compound & symmetry & functional & cell volume V [Å³] & number of formula units Z \\
\hline
La₄AlGa₃O₁₂ & P1̄ & GGA-PBEsol & 229.8 & 1 \\